{"compound": "GaCuGe2P4", "space_group": "Pmm2", "method": "HSE06", "volumetric mass density [g/cc]": 4.28}
{"compound": "LiBGeO4", "space_group": "I-4", "system": "at 1.5 GPa", "method": "PET-OMAD-S (machine-learned potential)", "average lattice thermal conductivity at room temperature [W/(m K)]": 18.37, "phonon thermal conductivity perpendicular to the c-axis at room temperature [W/(m K)]": 18.39, "lattice contribution to the c-axis thermal conductivity at room temperature [W/(m K)]": 18.31, "directionally averaged lattice thermal conductivity at room temperature without isotope scattering [W/(m K)]": 19.09}